monoclinic Sn2Si3Ge3 in No. 6 by PET-OMat-S (machine-learned potential) => cell volume 201.8 Å³, number of formula units Z 1
PbMn2STe2 in Imm2 by PET-OMat-S (machine-learned potential) (remark: not the ground state) => unit cell volume (12 atoms) 390.7 Å³, volume per atom 32.56 Å³
orthorhombic In2Ga2P3Bi in No. 35 by PET-OMAD-S (machine-learned potential) => unit cell volume (Z = 2) 403.9 Å³
monoclinic V2LiNaSe3S in No. 12 by DFT-PBEsol => unit cell volume 537.1 Å³, number of atoms in the cell 32
SrZnBiF in P4/nmm by DFT-PBEsol => cell volume 177.6 Å³, number of formula units Z 2, volume per atom 22.20 Å³
tetragonal Al4Co3Pt in No. 123 by optB88-vdW => unit cell volume 100.1 Å³, number of atoms in the cell 8
Sc3Pd2Ag in P4/mmm by DFT (LDA) => conventional cell volume (Z = 1) 105.0 Å³
WAlGe in Fdd2 by DFT-r2SCAN => unit-cell volume (24 atoms) 357.8 Å³
Mg6PbO8 in Fm-3m by DFT-PBEsol => cell volume V 642.3 Å³, number of atoms in the cell 60
monoclinic B4AsP3 in No. 8 by DFT-r2SCAN => cell volume V (Z = 2) 194.5 Å³
tetragonal GaY2 in No. 139 by optPBE-vdW => cell volume V (6 atoms) 159.2 Å³
Co2Cu5 in C2/m by PET-OMat-S (machine-learned potential) => unit cell volume (14 atoms) 161.3 Å³
rhombohedral ZrAg2Cl6 in No. 148 by DFT-PBEsol => cell volume (hexagonal axes) 658.2 Å³, number of atoms in the cell 27
trigonal In2Cu4Ni5Sb in No. 156 by MACE-MPA-0 (machine-learned potential) => unit cell volume (Z = 1) 164.4 Å³
ThPtBe in P213 by DFT-r2SCAN => unit cell volume 238.4 Å³, number of atoms in the cell 12
tetragonal HfSi5N8 in No. 82 by GFN1-xTB (tight binding) => volume of the conventional unit cell (28 atoms) 308.9 Å³